Formula	Space group	Functional	Unit cell volume [Å³]	Number of atoms in the cell
orthorhombic NiMnCu4Ge2S8	Amm2, No. 38	GGA-PBEsol	569.6	32